First-principles data

half-Heusler MnNiSb (space group F-43m)
functional: BLYP
total spin moment: 4.00 μB per formula unit

Li2EuBe2Ge2 (space group R-3m)
functional: r2SCAN+rVV10
total spin moment: 0.00 μB per formula unit

Na<sub>5</sub>TlO<sub>4</sub> (space group Pbca)
functional: DFT-r2SCAN
total spin moment: 0.00 μB per formula unit

L12 Ni3Fe (space group Pm-3m)
functional: DFT-PBEsol
total spin moment: 4.72 μB per formula unit

Er<sub>3</sub>NiPd (space group R3)
functional: DFT-r2SCAN
remark: 4f moments left out
total spin moment: 0.00 μB per formula unit

NaLiMn<sub>2</sub>S<sub>4</sub> (space group Pm)
functional: DFT-PBE
remark: another spin order may be lower
total spin moment: 8.0 μB per formula unit

Nb24As17S10 (space group Cm)
functional: DFT-r2SCAN
total spin moment: 0.00 μB per formula unit

OsInO<sub>4</sub> (space group P2<sub>1</sub>/c)
functional: DFT-PBEsol
total spin moment: 0.47 μB per formula unit

FeGe<sub>2</sub> (space group C2/m)
functional: DFT-r2SCAN
remark: other calculations of this phase find no net moment
total spin moment: 1.08 μB per formula unit

Ba<sub>5</sub>Bi<sub>5</sub>O<sub>13</sub> (space group C2)
functional: DFT-r2SCAN
total spin moment: 0.00 μB per formula unit

Ir2Au (space group Fd-3m)
functional: PBEsol+SOC
total spin moment: 0.01 μB per formula unit

LaOI (space group P4/nmm)
functional: HSE06+D3
total spin moment: 0.00 μB per formula unit

LaScFe<sub>4</sub> (space group F-43m)
functional: DFT-PBEsol
remark: another spin order may be lower
total spin moment: 6.73 μB per formula unit

Sr<sub>3</sub>PtGa<sub>3</sub> (space group C2/m)
functional: DFT-r2SCAN
total spin moment: 0.00 μB per formula unit

Y<sub>6</sub>Ni<sub>16</sub>Si<sub>7</sub> (space group Fm-3m)
functional: DFT-r2SCAN
total spin moment: 0.00 μB per formula unit

Mn<sub>11</sub>Si<sub>5</sub> (space group Amm2)
functional: DFT-r2SCAN
total spin moment: 24.18 μB per formula unit

LuGaF<sub>6</sub> (space group Fm-3m)
functional: DFT-r2SCAN
total spin moment: 0.00 μB per formula unit

TmCrGe (space group P-62m)
functional: DFT-r2SCAN
remark: 4f moments left out
total spin moment: 0.00 μB per formula unit

2H-CuAlO2 (space group P63/mmc)
functional: DFT-r2SCAN
total spin moment: 0.00 μB per formula unit

spinel CoNi<sub>2</sub>O<sub>4</sub> (space group Fd-3m)
functional: DFT-r2SCAN
total spin moment: 5.00 μB per formula unit

MnAu<sub>2</sub> (space group I4/mmm)
functional: DFT-r2SCAN
total spin moment: 4.17 μB per formula unit

chalcopyrite-type CuPN<sub>2</sub>
functional: r2SCAN+rVV10
total spin moment: 0.00 μB per formula unit

GaAl(BO<sub>3</sub>)<sub>2</sub> (space group R-3)
functional: DFT-PBE
total spin moment: 0.00 μB per formula unit

Fe3Pt (space group P4/mmm)
functional: DFT-PBEsol
total spin moment: 8.63 μB per formula unit

Co<sub>5</sub>Si (space group P2/m)
functional: AM05
remark: another spin order may be lower
total spin moment: 6.18 μB per formula unit

Li<sub>2</sub>CuO<sub>2</sub> (space group C2/m)
functional: r2SCAN+U
total spin moment: 0.00 μB per formula unit

LiFeSiO<sub>4</sub> (space group Pc)
functional: r2SCAN+U
total spin moment: 0.00 μB per formula unit

Ti<sub>3</sub>Pt (space group Pm-3n)
functional: DFT-r2SCAN
remark: the magnetic order is undecided
total spin moment: 0.5 μB per formula unit

Rb<sub>4</sub>Au<sub>4</sub>CdTl (space group C2/m)
functional: DFT-r2SCAN
total spin moment: 0.00 μB per formula unit

Bi<sub>2</sub>Mg<sub>7</sub>NiO<sub>11</sub> (space group Aem2)
functional: r2SCAN+U
total spin moment: 0.00 μB per formula unit

NaFe2O4 (space group P2/m)
functional: DFT-r2SCAN
total spin moment: 0.00 μB per formula unit

TlNi<sub>2</sub>S<sub>2</sub> (space group I4/mmm)
functional: DFT-r2SCAN
total spin moment: 0.00 μB per formula unit